DFT results

Fe3PdAl4 (P2/m) / r2SCAN / heat of formation -0.38 eV atom⁻¹
LaThGe2MoN7 (Cmm2) / HSE06 / magnetic moment 0.00 μB/atom
K2Te(111) with a PrH2(111) overlayer / r²SCAN+rVV10 / shortest nearest-neighbor distance across the interface 2.51 angstrom / interface dipole potential 1.82 eV
CoNi2Pt intermetallic (I-4m2) / r2SCAN / Co spin moment magnitude (with SOC) 2.06 μ_B / Ni spin moment magnitude (with SOC) 0.83 μ_B / Pt spin moment magnitude (with SOC) 0.40 μ_B / net spin moment with SOC 3.85 μB per formula unit
CH8N4O4S (P-1) / r²SCAN+rVV10 / bulk/shear modulus ratio 2.13 / longitudinal sound velocity v_L 4.35 km s⁻¹ / shear wave velocity 2.34 km s⁻¹ / average acoustic velocity 2.61 km s⁻¹ / θ_D 382 K / minimum lattice thermal conductivity κ_min 1.2 W/(m·K)
calcium tungsten oxide Ca3WO6 (R-3), (11-20) face / r²SCAN+U / γ_surf 1.03 J/m2
Sc6GeAs2Te3 (P-1), neutral As-on-Te antisite (site 2 of 2), 36-atom cell, from the pure elements / HSE06 (remark: doubtful: it includes the strain energy of another functional's geometry) / formation energy E_f -0.20 eV
NbP2O7 (P21) / r2SCAN / modulus of rigidity 31.7 GPa / Young's modulus E 81.2 GPa / negative ratio of transverse to axial strain 0.28 / mass density 3.14 g/cm^3 / K 45.6 GPa / A^U 6.3